Ga$_{2}$P$_{2}$Se$_{3}$Te$_{3}$ (P2/m) by HSE06+D3(BJ) → volume of the conventional unit cell 220.1 Å³, number of formula units Z 1
Zr$_{3}$Sr$_{2}$O$_{8}$ (C2/m) by DFT-PBEsol → volume of the conventional unit cell 393.1 Å³, number of atoms in the cell 26